Computed values

At the r2SCAN+U level, betaI-lithium cobalt orthosilicate shows an isochoric specific heat at 298 K of 0.823 J/(g K).
At the r2SCAN+rVV10 level, La3AlCrSe7 [P1] shows an isochoric specific heat at 298 K of 0.271 J/(g K).
According to r2SCAN+U, SrFeF4 [I4/mcm] has an isochoric specific heat at 298 K of 0.605 J/(g K).
According to r2SCAN, CuAu-ordered Ga0.5Al0.5As has an isochoric specific heat at 298 K of 0.366 J/(g K).